Simulation summary

Within r2SCAN, LiNiSe<sub>2</sub>O<sub>8</sub> in No. 2 is found to have a net moment of 0.00 μB/formula unit.
Cr<sub>4</sub>CN<sub>3</sub> in No. 65 was studied in PBEsol (remark: another spin order may be lower), where its magnetic moment equals 6.22 μB per formula unit.
LuO<sub>2</sub>H in No. 31 was studied in r2SCAN, where its total magnetic moment equals 0.00 μB per formula unit.
GaHgSbTe in No. 160 was studied in r2SCAN, where its net moment equals 0.00 μB/formula unit.
Mg<sub>15</sub>TiV<sub>4</sub>O<sub>20</sub> (magnesium titanium vanadium oxide) in No. 11 was studied in r2SCAN+U (remark: the magnetic order is undecided), where its net moment per formula unit equals 2.0 μB.
the Mn-Fe-Ru compound MnFe<sub>2</sub>Ru in No. 139 was studied in r2SCAN, where its magnetic moment per formula unit equals 2.51 μB.
Within PBE, K<sub>2</sub>ZrSe<sub>3</sub> (potassium zirconium selenide) in No. 12 is found to have a net moment of 0.00 μB/formula unit.
Within r2SCAN+rVV10, TlBa<sub>2</sub>PbO<sub>6</sub> (thallium barium lead oxide) in No. 53 is found to have a total spin moment of 0.00 μB/formula unit.
Within PBE, MoLiP<sub>2</sub>O<sub>8</sub> in No. 14 (remark: another spin order may be lower) is found to have a total magnetic moment of 1.00 μB per formula unit.
the Ca-Ag compound Ca<sub>2</sub>Ag<sub>17</sub> in No. 166 was studied in r2SCAN, where its net magnetic moment per formula unit equals 0.00 μB.
Within r2SCAN+rVV10, the Sc-Co-Zn compound ScCo<sub>4</sub>Zn in No. 216 is found to have a net magnetic moment per formula unit of 5.81 μB.
L12 Pd<sub>3</sub>Fe was studied in MS2, where its net magnetic moment equals 4.47 μB per formula unit.